Q: What does r²SCAN give for Li3B2O4F (C2/c)?
A: The volume of the unit cell is 344.8 Å³ and the number of formula units Z is 4.

Q: What does GGA-PBEsol give for AlAsS4 (I-4)?
A: The unit-cell volume is 279.9 Å³ and the number of atoms in the cell is 12.

Task: estimate the r²SCAN result for VW2Si6 (I4/mmm).
Answer: conventional cell volume (18 atoms) 236.4 Å³

Q: What does r²SCAN give for Zr6Fe14Co8Zn (Fm-3m)?
A: The unit cell volume (116 atoms) is 1596 Å³.